Computed values

We ran r2SCAN with HSE06 band edges on Cd replacing Si in quartz (SiO$_2$) (No. 154) (remark: further charges may be stable) and found that its E$_{ZPL}$ (electron capture, initial charge -1) is 3.47 eV, its Franck–Condon shift for electron capture at charge -1 is 1.49 eV, its avg. phonon energy (e⁻ capture at q = -1) is 81 meV, its classical electron capture barrier for charge state -1 is 0.66 eV, its free-to-bound emission peak (radiative electron capture, initial q = -1) is 1.98 eV and its photoluminescence linewidth at room temperature for recombination of a conduction-band electron with the defect in charge state -1 is 0.86 eV.
We ran DFT (r2SCAN) on Ir7Pb (Fm-3m) and found that its volume per atom is 15.2 A^3/atom.
We ran DFT (LDA) on ordered Y$_2$Se$_{0.5}$S$_{2.5}$ (No. 8) and found that its m$_h$* (harmonic average over directions) is 0.598 m_0.
When La2PdCuSi2 (P-6m2) is calculated with DFT (r2SCAN), the number of electrons in occupied 5d states per La atom is 2.0, the occupied La 5d band centre relative to E$_F$ is -2.28 eV, the number of electrons in occupied 4f states per La atom is 0.2, the occupied La 4f band centre relative to E$_F$ is -1.53 eV, the number of electrons in occupied 4d states per Pd atom is 9.2 and the occupied Pd 4d band centre relative to E$_F$ is -3.53 eV.
We ran DFT (r2SCAN) on Mn3Fe3Ge2 (P-6m2) and found that its Mn 3d PDOS at E$_F$ (states/eV/Mn atom) is 0.65, its Fe 3d PDOS at E$_F$ (states/eV/Fe atom) is 0.57, its Ge 4s PDOS at E$_F$ (states/eV/Ge atom) is 0.022 and its Ge 4p PDOS at E$_F$ (states/eV/Ge atom) is 0.22.
When interstitial P in ordered Ga$_{0.875}$Al$_{0.125}$P (No. 216) (in the growth that favours it most) is calculated with r2SCAN with HSE06 band edges, the ΔH$_f$ (E$_F$ = E$_{VBM}$ + E$_g$/2) is 3.56 eV.
We ran DFT (r2SCAN) on TiScSbO$_6$ (No. 163) and found that its Fröhlich polaron constant α of conduction electrons is 3.05, its polaron binding energy for electrons is 247 meV, its hole Fröhlich parameter α$_h$ is 5.26 and its averaged LO-phonon energy E$_{LO}$ is 78 meV.
When BiLu$_2$O$_2$ (No. 139) is calculated with DFT (r2SCAN), the modulus of rigidity is 37.1 GPa, the Young's modulus (Y) is 96.6 GPa, the Poisson coefficient is 0.30, the density is 10.3 g/cc, the bulk modulus is 79.2 GPa and the Ranganathan–Ostoja-Starzewski anisotropy index is 1.3.
When the (11-20) surface of BC2N (R3m) is calculated with DFT (r2SCAN), the E$_{surf}$ is 4.31 J m-2.
When Al$_3$MnTh$_2$ (No. 194) is calculated with DFT (r2SCAN), the maximum on-site magnetic moment is 3.77 μ_B, the saturation magnetization is 0.33 T, the Fermi-level spin polarization magnitude is 0.00 % and the energy by which FM order is favored over the best competing order is 35 meV per magnetic atom.
We ran r2SCAN+rVV10 on a (211) slab of Al$_2$GeTe (No. 122) and found that its E$_{surf}$ is 0.85 J m-2.
When ScPd4Sb (C2/m) is calculated with DFT (r2SCAN), the mean net atomic charge of Sc from Bader analysis is 1.64 e, the mean net atomic charge of Pd from Bader analysis is -0.48 e and the mean net atomic charge of Sb from Bader analysis is 0.29 e.
We ran r2SCAN+rVV10 on CrAlCoBSe$_6$ (No. 162) and found that its E$_f$ is -0.40 eV per atom.
We ran hybrid DFT (HSE06) on VRb$_2$Br$_2$Cl$_4$ (No. 139) and found that its calculated minimum direct band gap is 1.99 eV.
We ran hybrid DFT (HSE06) on ZnAuLa (No. 187) and found that its lowest optical phonon frequency at Γ (imaginary shown as negative) is 89.41 1/cm.
When Zn (0001) in contact with Ga$_2$O$_3$ (11$\bar{2}$0) (corundum structure) is calculated with r2SCAN+rVV10, the equilibrium interfacial distance d$_0$ is 2.33 Å.
When La5S8 (I-4) is calculated with r2SCAN+rVV10, the electronic DOS at the Fermi energy is 0.57 per eV per atom.
When Au$_2$Zr (No. 139) (on the lattice of NbAu2) is calculated with MACE-MPA-0 (machine-learned potential), the lowest optical phonon frequency at Γ (imaginary shown as negative) is 72.33 1/cm.
When cubic perovskite CrSrO$_3$ (No. 221) is calculated with DFT (r2SCAN), the modulus of rigidity is 113.7 GPa and the Young's modulus (Y) is 285 GPa.
We ran DFT (r2SCAN) on VLuO$_3$ perovskite and found that its longest Lu bond length in the first coordination shell is 2.650 Å.
When ZrCe$_2$Ca$_3$N$_6$ (No. 12) (at 600 K) is calculated with DFT (r2SCAN), the phononic part of the thermal conductivity is 3.1 W/mK, the κ$_{lat}$ without phonon-isotope scattering is 3.1 W/mK, the lattice thermal conductivity at a grain size of 100 nm is 2.5 W/mK, the thermal diffusivity of the lattice is 1.2 mm²/s, the constant-volume heat capacity is 2.67 MJ/(m³ K) and the heat-capacity-weighted phonon–phonon linewidth in per cent of frequency is 7.9.
We ran r2SCAN+rVV10 on InY$_2$Te$_4$ (No. 227) and found that its plasma energy ħω_p is 2.36 eV, its v$_F$,rms is 4.79 ×10⁵ m/s and its λ × ρ$_0$ is 43.7 ×10⁻¹⁶ Ω m².
When YCu3O6 (Ia-3) is calculated with DFT (r2SCAN), the calculated minimum direct band gap is 0.18 eV.
When Na$_4$KSbO$_5$ (No. 12) is calculated with DFT (r2SCAN), the mean net atomic charge of K from Bader analysis is 0.81 e, the mean net atomic charge of Na from Bader analysis is 0.85 e, the mean net atomic charge of Sb from Bader analysis is 2.89 e and the mean net atomic charge of O from Bader analysis is -1.42 e.